Task: estimate the r2SCAN meta-GGA result for Zr6Bi2P (space group P-62m).
Answer: V/N 22 Å^3/atom